DFT results

Formula, Space group, System, experimental value, Theory, Remark, Result
(21-34) rhombohedral BiLiS2 surface, "R-3m, rhombohedral", -, -, r2SCAN, -, surface energy 0.36 J m⁻²
SrSn2As2(0001) deposited on ferroelectric orthorhombic HfO2(100), -, -, -, r2SCAN+rVV10, -, shortest film–substrate distance 2.97 Å; dipole-induced potential shift at the interface -0.63 eV
orthorhombic AlSmO3, -, -, "shear modulus = 123 GPa (perovskite, isotropic aggregate)", LAK, -, effective isotropic shear modulus μ 124 GPa; polycrystalline Young's modulus E 308 GPa; Poisson coefficient ν in the isotropic approximation 0.239; elastic stiffness constant C11 321 GPa; elastic stiffness constant C12 106 GPa; elastic stiffness constant C13 107 GPa
K3Bi, P63cm, -, -, r2SCAN+rVV10, -, valence-band separation E_v1 − E_v2 0.00 eV
orthorhombic Rh3Sm2Ge5, "Ibam, orthorhombic", -, -, r2SCAN, -, single-crystal elastic constant C44 75.0 GPa; single-crystal elastic constant C55 33.1 GPa; single-crystal elastic constant C66 68.7 GPa
monoclinic La6As5S, "C2/m, monoclinic", -, -, r2SCAN+rVV10, -, "ε″ (interband, 3 eV) 7.5; ε″ (interband, 5 eV) 7.7"
tetragonal NpBaRbO4, "I4mm, tetragonal", -, -, r2SCAN, -, E_hull 0.0 meV per atom; energy of cohesion 5.64 eV atom⁻¹; density 6.65 g/cc; DFT+SOC formation energy -3.016 eV atom⁻¹
SrF2(111) deposited on TlErS2(0001), -, -, -, r2SCAN+rVV10, -, W_sep 0.195 J m⁻²; shortest film–substrate distance 3.29 Å; dipole-induced potential shift at the interface -0.0392 eV
CoPtSi4, P4/mmm, -, -, r2SCAN, -, mean Co Bader volume 13.2 Å^3; mean Pt Bader volume 23.0 Å^3; mean Si Bader volume 12.1 Å^3
ThSb, Fm-3m, "(111) surface, ending in half a plane of Sb over Th", -, r2SCAN+rVV10, -, workfunction 4.55 eV
orthorhombic Ba5Sb4, "Cmce, orthorhombic", -, -, r2SCAN+rVV10, -, electron DOS effective mass 6.0 m_0; conduction band effective density of states N_c at room temperature 3.7e+20 cm⁻³; splitting between the lowest and second-lowest conduction bands 0.00 eV; effective mass (holes) 0.67 m_0; effective hole mass for density of states calculations 0.81 m_0; effective density of states at the valence band edge at room temperature 1.8e+19 cm⁻³
triclinic Fe(C4H4N8)(SCN)2·2H2O, "P-1, triclinic", holes, -, r2SCAN + spin-orbit coupling, "The undoped crystal's own electrons and holes change the coefficient by 10 μV/K or more up to 10¹⁹ per cm³ at 600 K and up to 10²⁰ at 900 K, and the second set's often at heavier doping and lower temperature too. Those values hang on the gap, and on giving electrons and holes the same relaxation time. r2SCAN usually makes a gap too narrow; The holes are so heavy that they may hop rather than move in bands, which the calculation assumes", maximum power factor divided by relaxation time at room temperature 8.2 ×10¹⁰ W/(m K² s); maximum power factor divided by relaxation time at 600 K 6.1 ×10¹⁰ W/(m K² s); maximum power factor divided by relaxation time at 900 K 5.0 ×10¹⁰ W/(m K² s)
trigonal Al2Ti8C3N3, "P-3m1, trigonal", -, -, r2SCAN, -, N 2p electron count per atom (filled states) 4.2; centroid of the occupied N 2p PDOS (E_F = 0) -5.50 eV
Cs4CuP2Cl12, C2/m, -, -, HSE06, -, magnitude of the largest Cu magnetic moment within atomic spheres 0.62 μ_B
MgCo4B4, P42/nmc, -, -, r2SCAN, -, lightness in the CIE L*a*b* color space 80; redness (a*) 0.00; b* 0.00; C* (CIELAB color) 0.00
rhombohedral Pb2KLiCl6, "R3, rhombohedral", -, -, LDA, -, m_h* (harmonic average over directions) 1.020 m_0